B1 Sn1 Ta2 in P63/mmc / r2SCAN / imaginary dielectric function ε2 (interband only) at 0.5 eV: 28 / imaginary dielectric function ε2 (interband only) at 0.75 eV: 26 / imaginary dielectric function ε2 (interband only) at 1 eV: 23 / imaginary dielectric function ε2 (interband only) at 1.25 eV: 32 / imaginary dielectric function ε2 (interband only) at 1.5 eV: 22 / imaginary dielectric function ε2 (interband only) at 2 eV: 12
In5Ga3 in Cmmm / r2SCAN / imaginary dielectric function ε2 (interband only) at 3 eV: 4.6 / imaginary dielectric function ε2 (interband only) at 5 eV: 0.90
Pd2 Si2 Yb1 in I4/mmm / r2SCAN / imaginary dielectric function ε2 (interband only) at 0.5 eV: 74 / imaginary dielectric function ε2 (interband only) at 0.75 eV: 47 / imaginary dielectric function ε2 (interband only) at 1 eV: 38 / imaginary dielectric function ε2 (interband only) at 1.25 eV: 26 / imaginary dielectric function ε2 (interband only) at 1.5 eV: 18 / imaginary dielectric function ε2 (interband only) at 2 eV: 12
Te3 Ti1 in P21/m / r2SCAN+rVV10 / imaginary dielectric function ε2 (interband only) at 0.5 eV: 13 / imaginary dielectric function ε2 (interband only) at 0.75 eV: 16 / imaginary dielectric function ε2 (interband only) at 1 eV: 18 / imaginary dielectric function ε2 (interband only) at 1.25 eV: 19 / imaginary dielectric function ε2 (interband only) at 1.5 eV: 16 / imaginary dielectric function ε2 (interband only) at 2 eV: 14
full-Heusler LuNi2Sn / r2SCAN / imaginary dielectric function ε2 (interband only) at 3 eV: 8.9 / imaginary dielectric function ε2 (interband only) at 5 eV: 11
As1 Pd2 Te1 in P-6m2 / r2SCAN / imaginary dielectric function ε2 (interband only) at 0.5 eV: 113 / imaginary dielectric function ε2 (interband only) at 0.75 eV: 79 / imaginary dielectric function ε2 (interband only) at 1 eV: 43 / imaginary dielectric function ε2 (interband only) at 1.25 eV: 26 / imaginary dielectric function ε2 (interband only) at 1.5 eV: 20 / imaginary dielectric function ε2 (interband only) at 2 eV: 13
L12 ScPd3 in Pm-3m / r2SCAN / imaginary dielectric function ε2 (interband only) at 0.5 eV: 10 / imaginary dielectric function ε2 (interband only) at 0.75 eV: 15 / imaginary dielectric function ε2 (interband only) at 1 eV: 5.8 / imaginary dielectric function ε2 (interband only) at 1.25 eV: 3.1 / imaginary dielectric function ε2 (interband only) at 1.5 eV: 14 / imaginary dielectric function ε2 (interband only) at 2 eV: 24
As2 Ga1 Ti6 in P-62m / r2SCAN / imaginary dielectric function ε2 (interband only) at 0.5 eV: 45 / imaginary dielectric function ε2 (interband only) at 0.75 eV: 40 / imaginary dielectric function ε2 (interband only) at 1 eV: 37 / imaginary dielectric function ε2 (interband only) at 1.25 eV: 39 / imaginary dielectric function ε2 (interband only) at 1.5 eV: 35 / imaginary dielectric function ε2 (interband only) at 2 eV: 16
NdRu4P12 skutterudite / r2SCAN / imaginary dielectric function ε2 (interband only) at 0.5 eV: 8.7 / imaginary dielectric function ε2 (interband only) at 0.75 eV: 13 / imaginary dielectric function ε2 (interband only) at 1 eV: 5.9 / imaginary dielectric function ε2 (interband only) at 1.25 eV: 5.0 / imaginary dielectric function ε2 (interband only) at 1.5 eV: 4.3 / imaginary dielectric function ε2 (interband only) at 2 eV: 11
NiPdB in P21/m / r2SCAN / imaginary dielectric function ε2 (interband only) at 3 eV: 14 / imaginary dielectric function ε2 (interband only) at 5 eV: 6.5
Cu1 P1 Sb1 Sr2 in Cmc21 / r2SCAN+rVV10 / imaginary dielectric function ε2 (interband only) at 3 eV: 7.1 / imaginary dielectric function ε2 (interband only) at 5 eV: 7.0
YSc2P3 in P-3m1 / r2SCAN / imaginary dielectric function ε2 (interband only) at 0.5 eV: 1.7 / imaginary dielectric function ε2 (interband only) at 0.75 eV: 0.32 / imaginary dielectric function ε2 (interband only) at 1 eV: 4.9 / imaginary dielectric function ε2 (interband only) at 1.25 eV: 15 / imaginary dielectric function ε2 (interband only) at 1.5 eV: 15 / imaginary dielectric function ε2 (interband only) at 2 eV: 12
In1 N1 Sc4 Sn1 in Cmcm / r2SCAN / imaginary dielectric function ε2 (interband only) at 0.5 eV: 13 / imaginary dielectric function ε2 (interband only) at 0.75 eV: 28 / imaginary dielectric function ε2 (interband only) at 1 eV: 27 / imaginary dielectric function ε2 (interband only) at 1.25 eV: 27 / imaginary dielectric function ε2 (interband only) at 1.5 eV: 28 / imaginary dielectric function ε2 (interband only) at 2 eV: 14
Fe1 Ru1 V1 Zn1 in F-43m / r2SCAN / imaginary dielectric function ε2 (interband only) at 0.5 eV: 63 / imaginary dielectric function ε2 (interband only) at 0.75 eV: 54 / imaginary dielectric function ε2 (interband only) at 1 eV: 62 / imaginary dielectric function ε2 (interband only) at 1.25 eV: 48 / imaginary dielectric function ε2 (interband only) at 1.5 eV: 42 / imaginary dielectric function ε2 (interband only) at 2 eV: 33
Cd1 Lu1 Ni4 in F-43m / r2SCAN / imaginary dielectric function ε2 (interband only) at 0.5 eV: 81 / imaginary dielectric function ε2 (interband only) at 0.75 eV: 72 / imaginary dielectric function ε2 (interband only) at 1 eV: 39 / imaginary dielectric function ε2 (interband only) at 1.25 eV: 42 / imaginary dielectric function ε2 (interband only) at 1.5 eV: 31 / imaginary dielectric function ε2 (interband only) at 2 eV: 16
MgPdTe in F-43m / r2SCAN / imaginary dielectric function ε2 (interband only) at 0.5 eV: 10 / imaginary dielectric function ε2 (interband only) at 0.75 eV: 7.3 / imaginary dielectric function ε2 (interband only) at 1 eV: 5.9 / imaginary dielectric function ε2 (interband only) at 1.25 eV: 5.9 / imaginary dielectric function ε2 (interband only) at 1.5 eV: 6.1 / imaginary dielectric function ε2 (interband only) at 2 eV: 6.2
Sn2AsSe in I41/amd / r2SCAN+rVV10 / imaginary dielectric function ε2 (interband only) at 3 eV: 18 / imaginary dielectric function ε2 (interband only) at 5 eV: 3.7
Ga3 Pd1 Pt4 Y2 in P-4m2 / r2SCAN / imaginary dielectric function ε2 (interband only) at 0.5 eV: 94 / imaginary dielectric function ε2 (interband only) at 0.75 eV: 50 / imaginary dielectric function ε2 (interband only) at 1 eV: 37 / imaginary dielectric function ε2 (interband only) at 1.25 eV: 25 / imaginary dielectric function ε2 (interband only) at 1.5 eV: 21 / imaginary dielectric function ε2 (interband only) at 2 eV: 15
Ca1 Sn5 in Cmmm / r2SCAN / imaginary dielectric function ε2 (interband only) at 3 eV: 10 / imaginary dielectric function ε2 (interband only) at 5 eV: 3.7
Al4 Pt1 Ru1 Y2 in Amm2 / r2SCAN / imaginary dielectric function ε2 (interband only) at 0.5 eV: 72 / imaginary dielectric function ε2 (interband only) at 0.75 eV: 40 / imaginary dielectric function ε2 (interband only) at 1 eV: 33 / imaginary dielectric function ε2 (interband only) at 1.25 eV: 20 / imaginary dielectric function ε2 (interband only) at 1.5 eV: 18 / imaginary dielectric function ε2 (interband only) at 2 eV: 17
Ba2 Nb1 O6 Ta1 in Fm-3m / r2SCAN / imaginary dielectric function ε2 (interband only) at 3 eV: 0.39 / imaginary dielectric function ε2 (interband only) at 5 eV: 1.4
Ba2 Si3 Zn1 in Fmmm / r2SCAN / imaginary dielectric function ε2 (interband only) at 0.5 eV: 12 / imaginary dielectric function ε2 (interband only) at 0.75 eV: 17 / imaginary dielectric function ε2 (interband only) at 1 eV: 14 / imaginary dielectric function ε2 (interband only) at 1.25 eV: 14 / imaginary dielectric function ε2 (interband only) at 1.5 eV: 8.4 / imaginary dielectric function ε2 (interband only) at 2 eV: 7.7
Ag1 Mg4 in R-3m / r2SCAN / imaginary dielectric function ε2 (interband only) at 0.5 eV: 99 / imaginary dielectric function ε2 (interband only) at 0.75 eV: 86 / imaginary dielectric function ε2 (interband only) at 1 eV: 58 / imaginary dielectric function ε2 (interband only) at 1.25 eV: 28 / imaginary dielectric function ε2 (interband only) at 1.5 eV: 14 / imaginary dielectric function ε2 (interband only) at 2 eV: 7.0
Cu5 Pd6 Se1 in Immm / r2SCAN / imaginary dielectric function ε2 (interband only) at 3 eV: 11 / imaginary dielectric function ε2 (interband only) at 5 eV: 6.0
Cu1 Ga1 Mg3 Pd1 Y3 in P-6 / r2SCAN / imaginary dielectric function ε2 (interband only) at 0.5 eV: 57 / imaginary dielectric function ε2 (interband only) at 0.75 eV: 55 / imaginary dielectric function ε2 (interband only) at 1 eV: 28 / imaginary dielectric function ε2 (interband only) at 1.25 eV: 25 / imaginary dielectric function ε2 (interband only) at 1.5 eV: 24 / imaginary dielectric function ε2 (interband only) at 2 eV: 22
Au5 Bi2 Ge2 in C2/m / r2SCAN / imaginary dielectric function ε2 (interband only) at 3 eV: 12 / imaginary dielectric function ε2 (interband only) at 5 eV: 5.2
Ba2Pt2In in Immm / r2SCAN / imaginary dielectric function ε2 (interband only) at 3 eV: 7.6 / imaginary dielectric function ε2 (interband only) at 5 eV: 5.6
Al2 N1 Nb3 in P4132 / r2SCAN / imaginary dielectric function ε2 (interband only) at 0.5 eV: 99 / imaginary dielectric function ε2 (interband only) at 0.75 eV: 50 / imaginary dielectric function ε2 (interband only) at 1 eV: 41 / imaginary dielectric function ε2 (interband only) at 1.25 eV: 30 / imaginary dielectric function ε2 (interband only) at 1.5 eV: 26 / imaginary dielectric function ε2 (interband only) at 2 eV: 24
Ag2 Au1 Ga1 Zn1 in P21/m / r2SCAN / imaginary dielectric function ε2 (interband only) at 3 eV: 9.3 / imaginary dielectric function ε2 (interband only) at 5 eV: 3.8
Al1 Ca2 Pd4 Sn3 in P-4m2 / r2SCAN / imaginary dielectric function ε2 (interband only) at 3 eV: 4.9 / imaginary dielectric function ε2 (interband only) at 5 eV: 5.9
Co1 Fe1 P2 Sc1 in I-4m2 / r2SCAN / imaginary dielectric function ε2 (interband only) at 0.5 eV: 36 / imaginary dielectric function ε2 (interband only) at 0.75 eV: 36 / imaginary dielectric function ε2 (interband only) at 1 eV: 35 / imaginary dielectric function ε2 (interband only) at 1.25 eV: 26 / imaginary dielectric function ε2 (interband only) at 1.5 eV: 19 / imaginary dielectric function ε2 (interband only) at 2 eV: 16
Y3Ir2Ge4 in C2/m / r2SCAN / imaginary dielectric function ε2 (interband only) at 0.5 eV: 37 / imaginary dielectric function ε2 (interband only) at 0.75 eV: 41 / imaginary dielectric function ε2 (interband only) at 1 eV: 32 / imaginary dielectric function ε2 (interband only) at 1.25 eV: 26 / imaginary dielectric function ε2 (interband only) at 1.5 eV: 19 / imaginary dielectric function ε2 (interband only) at 2 eV: 18